Compound	Space group	Functional	Result
cubic PdSe₂	-	DFT-PBE	conventional cell volume 246.5 Å³; number of atoms in the cell 12
TaW₃SSe₇	#156	GFN1-xTB (tight binding)	conventional cell volume 221.0 Å³; number of formula units Z 1
Ti₂AlC MAX phase	#194	DFT-PBEsol	conventional cell volume 109.0 Å³; number of formula units Z 2; volume per atom 13.63 Å³
Na₂NbN₂	#166	r2SCAN+rVV10	conventional cell volume (hexagonal axes) 226.6 Å³; number of atoms in the cell 15
CrRu	#51	DFT-PBEsol	conventional cell volume 49.60 Å³; number of atoms in the cell 4
AgPd₂Zn	#225	MACE-MPA-0 (machine-learned potential)	conventional cell volume 250.7 Å³; number of atoms in the cell 16; volume per atom 15.67 Å³
MoPtNi₂	#119	DFT-r2SCAN	conventional cell volume (Z = 2) 102.6 Å³; volume per atom 12.83 Å³
SnSi3Ge4	Pm	DFT-r2SCAN	conventional cell volume 184.8 Å³; number of formula units Z 1; volume per atom 23.10 Å³
KZrF5	Immm	DFT-r2SCAN	conventional cell volume (Z = 2) 283.2 Å³
MnBrCl₂	#12	r2SCAN+U+rVV10	conventional cell volume (16 atoms) 399.5 Å³
CuAuSe₃	#62	DFT-r2SCAN	conventional cell volume 460.6 Å³; number of formula units Z 4
NdRhCu	Pnma	DFT-r2SCAN	conventional cell volume 228.1 Å³; number of formula units Z 4; volume per atom 19.01 Å³